Calculated properties

Calculations on Ge7As (space group P-3m1, trigonal) with r2SCAN+rVV10 yield a net magnetic moment of 0.00 μB per formula unit.

Calculations on ThCBr (space group C2/m) with r2SCAN+rVV10 yield a net magnetic moment of 0.00 μB per formula unit.

Calculations on LiCoS2 (lithium cobalt sulfide) (space group P-3m1, trigonal) with r²SCAN yield a net magnetic moment of 0.00 μB per formula unit.

With r²SCAN, we obtain for ThTcCoSi2 (space group I-4m2) a net magnetic moment of 0.00 μB per formula unit.

Calculations on AsVO4 (space group Cmcm, orthorhombic) with r2SCAN+rVV10 (remark: other calculations of this phase find no net moment) yield a net magnetic moment of 2.00 μB per formula unit.

With GGA-PBE, we obtain for Cs2KMoF6 (cesium potassium molybdenum fluoride) (space group Fm-3m, cubic) a net magnetic moment of 0.00 μB per formula unit.

Calculations on the Sc-Fe-Al compound ScFe2Al10 (space group Cmcm, orthorhombic) with GGA-PBE yield a net magnetic moment of 0.00 μB per formula unit.

Calculations on TlRa2AgTe4 (thallium radium silver telluride) (space group I-42m, tetragonal) with r²SCAN yield a net magnetic moment of 0.00 μB per formula unit.

Calculations on Zn2CsAsTe (space group I4mm, tetragonal) with r²SCAN yield a net magnetic moment of 0.00 μB per formula unit.

With r2SCAN0, we obtain for the Gd-Ag compound GdAg2 (space group I4/mmm, tetragonal) (remark: in its own antiferromagnetic order) a net magnetic moment of 0.00 μB per formula unit.

With TM, we obtain for Eu2MnH6 (space group P-3m1) (remark: another spin order may be lower) a net magnetic moment of 14.25 μB per formula unit.

Calculations on FeNiB (space group Fmmm) with GGA-PBEsol yield a net magnetic moment of 1.79 μB per formula unit.

Calculations on Zn2Si5O12 (space group P212121) with r²SCAN yield a net magnetic moment of 0.00 μB per formula unit.

With r²SCAN, we obtain for Gd2LuCoS6 (gadolinium lutetium cobalt sulfide) (space group P21/c, monoclinic) (remark: the magnetic order is undecided) a net magnetic moment of 14.0 μB per formula unit.

With r²SCAN, we obtain for half-Heusler LuNiBi (space group F-43m) a net magnetic moment of 0.00 μB per formula unit.

With r2SCAN+rVV10, we obtain for the La-Co-Bi compound La7Co2Bi3 (space group Cmmm, orthorhombic) a net magnetic moment of 0.83 μB per formula unit.